Task: estimate the r2SCAN+D3(BJ) result for monoclinic SrZrP2O8 (C2/m).
Answer: conventional cell volume (Z = 2) 329.9 Å³

Q: What does SevenNet-0+D3(BJ) (machine-learned potential) give for AgYOS (Pmm2)?
A: The conventional cell volume is 74.30 Å³, the number of formula units Z is 1 and the volume per atom is 18.57 Å³.

Task: estimate the PBEsol result for hexagonal Y3SiF5 (P-62m).
Answer: conventional cell volume 154.2 Å³ and number of formula units Z 1

Q: What does r2SCAN+rVV10 give for monoclinic La4Bi2TeSe (P2/m)?
A: The conventional cell volume is 269.0 Å³, the number of formula units Z is 1 and the volume per atom is 33.63 Å³.

Task: estimate the r2SCAN result for hexagonal Mn3PtGa2 (P-6m2).
Answer: conventional cell volume (6 atoms) 88.20 Å³ and volume per atom 14.70 Å³

Task: estimate the HSE06 result for Ni2PdPt3Sb6 (R-3).
Answer: conventional cell volume (hexagonal axes) 695.6 Å³, number of atoms in the cell 36 and volume per atom 19.32 Å³

Task: estimate the PET-OMat-S (machine-learned potential) result for rhombohedral AuSbO2 (R-3m).
Answer: conventional cell volume (hexagonal axes, Z = 3) 213.0 Å³

Q: What does MACE-MPA-0 (machine-learned potential) give for orthorhombic SbGaAlP3 (Imm2)?
A: The conventional cell volume is 279.7 Å³ and the number of formula units Z is 2.

Q: What does r2SCAN+rVV10 give for triclinic Bi3O4 (P-1)?
A: The conventional cell volume is 1213 Å³, the number of formula units Z is 10 and the volume per atom is 17.33 Å³.

Task: estimate the HSE06+D3 result for rhombohedral Sb2Se2Te (R-3m).
Answer: conventional cell volume (hexagonal axes) 431.1 Å³, number of formula units Z 3 and volume per atom 28.74 Å³

Task: estimate the PBEsol result for cubic ordered MgSe0.75S0.25 (P-43m).
Answer: conventional cell volume 201.6 Å³ and number of atoms in the cell 8

Task: estimate the GFN1-xTB (tight binding) result for tetragonal ordered Ga0.8In0.2As (I-4m2).
Answer: conventional cell volume 484.9 Å³ and number of atoms in the cell 20